r2SCAN+rVV10 predicts that NaTc2O2Cl6 (space group Immm) has a conventional cell volume of 429.2 Å³ and a number of atoms in the cell of 22.
EAM (force field) predicts that Ti2WAl2 (space group C2/m) (remark: doubtful: it relaxed to a cell whose proportions differ from the given one's by over 8%) has a volume of the conventional unit cell (10 atoms) of 176.8 Å³.
r2SCAN+rVV10 gives KHoS2 (space group R-3m) a unit cell volume (hexagonal axes) of 301.3 Å³ and a number of formula units Z of 3.
DFT-r2SCAN predicts that Hf3Ti3C2N3 (space group Cm) has a volume of the unit cell of 262.2 Å³ and a number of atoms in the cell of 22.
PBE0 gives Ta2AlC MAX phase a cell volume (Z = 2) of 113.8 Å³ and a volume per atom of 14.23 Å³.
DFT-HSE06 predicts that CaMg2Se3 (space group Immm) has a volume of the unit cell (Z = 2) of 268.0 Å³.
DFT-PBEsol predicts that Ca3Bi2Sb (space group P63/mcm) has a cell volume V (12 atoms) of 396.3 Å³.
r2SCAN+rVV10 predicts that Ca4Fe4P4C3N (space group I4mm) has a cell volume V of 453.4 Å³ and a number of atoms in the cell of 32.
r2SCAN+U predicts that CaFe3Ti4O12 (space group Im-3) has a cell volume V (40 atoms) of 418.4 Å³.
DFT-HSE06 predicts that CdHgZn2Te3Se (space group Cm) has a volume of the conventional unit cell of 487.9 Å³, a number of formula units Z of 2 and a volume per atom of 30.49 Å³.
PBE+U predicts that Na5CoO4 (space group Pmn21) has a unit cell volume of 277.2 Å³ and a number of formula units Z of 2.
DFT-PBEsol gives InAuAl2P4 (space group Pmm2) a unit cell volume (Z = 1) of 172.9 Å³.
DFT-PBE gives RuBC (space group P-6m2) (remark: not the ground state) a unit cell volume (Z = 1) of 27.05 Å³.
BEEF-vdW predicts that CsAuZnTeSe (space group C2/m) has a unit-cell volume (20 atoms) of 692.1 Å³.
DFT (LDA) predicts that LaHgPO (space group P4/nmm) has a volume of the conventional unit cell of 150.5 Å³, a number of formula units Z of 2 and a volume per atom of 18.82 Å³.
DFT-r2SCAN gives GeHfO4 (space group P21/c) a volume of the conventional unit cell (12 atoms) of 130.4 Å³.
DFT-r2SCAN predicts that NiSnGe (space group F-43m) has a cell volume V of 212.4 Å³ and a number of formula units Z of 4.
DFT-r2SCAN gives Cs2CaZn2Se2S2 (space group C2/m) a volume of the conventional unit cell of 508.0 Å³ and a number of atoms in the cell of 18.
DFT-r2SCAN predicts that Ba2AlSn2F11 (space group P32) has a volume of the conventional unit cell of 774.2 Å³ and a number of atoms in the cell of 48.
rev-vdW-DF2 gives ZrZnAl2 (space group Cmmm) a volume of the unit cell of 134.3 Å³ and a number of atoms in the cell of 8.
EAM (force field) predicts that beta1-Cu3Al (space group Fm-3m) has a cell volume of 180.1 Å³ and a number of atoms in the cell of 16.
MACE-MPA-0 (machine-learned potential) predicts that PdPtCo2O4 (space group P2/m) has a unit cell volume (8 atoms) of 87.08 Å³ and a volume per atom of 10.88 Å³.
DFT-PBEsol gives PtIrCu2 (space group R3m) a cell volume V (hexagonal axes, 12 atoms) of 157.8 Å³.
r2SCAN+rVV10 gives PdSc7Br12 (space group R-3) a cell volume (hexagonal axes, 60 atoms) of 1585 Å³.